Simulation summary

formula; space group; theory; V_zz(Ba) [×10²¹ V/m²]; EFG asymmetry parameter η at the Ba site; unsigned quadrupole coupling constant (QCC) of Ba [MHz]; position of the highest-frequency peak in the barium NQR spectrum [MHz]; V_zz(Cd) [×10²¹ V/m²]; EFG asymmetry parameter η at the Cd site
Ba2CdO2I2; C2/m; r2SCAN+rVV10; 10.4; 0.77; 59.2; 32.4; -33.1; 0.08